## Hf₂Ir₃In₂ in No. 166
DFT-r2SCAN results
remark: metallic, and in good metals electrons carry most of the heat
ratio of bulk to shear moduli (K/G): 2.71
longitudinal wave speed c_L: 4.15 km s⁻¹
transverse elastic wave velocity v_t: 2.07 km s⁻¹
average sound velocity: 2.32 km s⁻¹
characteristic Debye temperature Θ: 259 K
theoretical minimum κ_L: 0.65 W/(m K)

## Sc₃Fe₇B₂ in No. 166
DFT-r2SCAN results
average QTAIM charge of Sc: 1.48 e
average QTAIM charge of Fe: -0.40 e
average QTAIM charge of B: -0.84 e

## Sr₂CuGaO₃S in No. 129, H interstitial (Hᵢ), at the allowed chemical potentials that minimize its formation energy
r2SCAN with HSE06 band edges results
defect formation energy of the +1 charge state for E_F at the valence band edge: 0.78 eV
defect formation energy of the 0 charge state for E_F at the valence band edge: 2.59 eV
defect formation energy of the -1 charge state for E_F at the valence band edge: 3.32 eV

## Sc₄Nb₂In₃C₃ in No. 15
DFT-r2SCAN results
distance between the nearest niobium and carbon atoms: 2.14 Å
distance between the nearest scandium and carbon atoms: 2.30 Å
distance between nearest indium atoms: 3.06 Å

## Ag₂BiO₃ in No. 34
DFT-r2SCAN results
modulus of elasticity in shear: 13.0 GPa
elastic modulus (E): 37.4 GPa
lateral contraction ratio ν: 0.44
crystal density: 8.60 g/cm³
bulk modulus under hydrostatic loading: 105 GPa
universal anisotropy index (5G_V/G_R + K_V/K_R − 6): 5.7

## Ca₆VO₈ in No. 225
Meep, on r2SCAN+U with the gap of HSE06 results
extinction ratio of the wire grid at 193 nm: 7.9 dB
TM transmittance of the wire-grid polarizer at 193 nm: 62 %

## NICl6 in P-421m
rev-vdW-DF2 results
average electron effective mass: 1.55 m₀

## trigonal PtSe₂(0001) grown on hexagonal ScB₂(101̄1)
r2SCAN+rVV10 results
ideal work of separation: 1.07 J/m2
shortest interfacial contact distance: 2.10 Å
work function of the film minus that of the substrate: 1.14 eV

## orthorhombic strontium fluoride
DFT-HSE06 results
calculated bandgap: 9.42 eV

## FeCo₆ in No. 148
DFT-r2SCAN results
ρλ figure of merit along the worst transport axis: 6.65 ×10⁻¹⁶ Ω m²
charge-current spin polarization P_j: 52 %

## calcium carbonate in No. 2, (0 0 1) facet, terminated by O over O and CaC, from the bulk band edges
DFT-r2SCAN results
valence band maximum below the vacuum level: 6.55 eV

## Zr₁₀C₉ in No. 15
DFT-r2SCAN results
elastic modulus c11: 409 GPa
elastic modulus c12: 105 GPa
elastic modulus c13: 106 GPa
elastic modulus c22: 413 GPa
elastic modulus c23: 102 GPa
elastic modulus c33: 415 GPa

## CaMg₅As₄ in No. 164, +1% (0001) biaxial strain
DFT (LDA) results
average electron effective mass: 0.37 m₀

## silver thioarsenate in No. 31, Ag vacancy defect (Vac_Ag), 4b site (0.23, 0.31, 0.46), under growth conditions most favorable to the defect
r2SCAN with HSE06 band edges results
formation energy for E_F in the middle of the band gap: 0.42 eV

## LaGdCu₂O₂Se₂ in No. 99
r2SCAN shifted to the HSE06 gap results
calculated absorption onset energy minus bandgap: 0.06 eV
photon energy at which the direct absorption coefficient reaches 10 μm⁻¹: 3.04 eV
optical absorption coefficient for vertical transitions at a wavelength of 589 nm: 0.00 per μm
ideal solar conversion efficiency of a 0.5 micron thick PV cell without phonon-assisted absorption: 12.2 %

## Ti₂FeB₂ in No. 65
DFT-r2SCAN results
boron electric field gradient (V_zz): 0.08 ×10²¹ V/m²
EFG asymmetry parameter η at the B site: 0.57
B quadrupolar coupling constant C_Q (absolute value): 0.083 MHz
highest-frequency B NQR line: 0.044 MHz

## Rb2Bi2(SeO3)3F2 in Cm, Rb migration by the vacancy mechanism, charge: 1, path: the easiest
HSE06 on a learned potential's paths results
diffusion energy barrier: 0.84 eV

## Ca3GaN3 in P63/m
r2SCAN + spin-orbit coupling results
remark: The undoped crystal's own electrons and holes change the coefficient by 10 μV/K or more up to 10¹⁸ per cm³ at 900 K, and the second set's often at heavier doping and lower temperature too. Those values hang on the gap, and on giving electrons and holes the same relaxation time. r2SCAN usually makes a gap too narrow. HSE06 gives these bands a gap of 1.86 eV
intrinsic electrical conductivity in the a direction divided by the relaxation time at 900 K: 0.0044 ×10¹⁸ per Ω m s
undoped electrical conductivity over relaxation time along the c axis at 900 K: 0.0034 ×10¹⁸ per Ω m s

## Ca4AcO(BO3)3 in Cm
DFT-HSE06 results
calculated smallest direct gap: 5.81 eV
calculated energy gap including spin-orbit interaction: 5.80 eV
calculated direct band gap with SOC: 5.80 eV

## Y₆Cu₅Zn in No. 65
DFT-r2SCAN results
mean atomic volume: 21.1 Å3/atom

## Be₄Se₃O in No. 215, under uniaxial strain of -1% in the [110] direction
DFT-PBEsol results
remark: without LO-TO splitting
top zone-centre optical mode: 651 cm⁻¹

## Sn₃HgS₄ in No. 65
DFT (LDA) results
remark: without LO-TO splitting
top zone-centre optical mode: 230 cm⁻¹

## C₁₅H₁₂Br₂N₂O₃ in No. 9, H vacancy defect (Vac_H), on the 4a site, fractional coordinates 0.25, 0.03, 0.76
r2SCAN+rVV10 with HSE06 band edges results
remark: further charges may be stable
unpaired electron number in the q = 0 state: 1
unpaired electron number in the q = -1 state: 0.00

## tetragonal MnGa(001) grown on tetragonal InGaP₂(001) [zincblende (100)]
r2SCAN+rVV10 results
shortest interfacial contact distance: 2.38 Å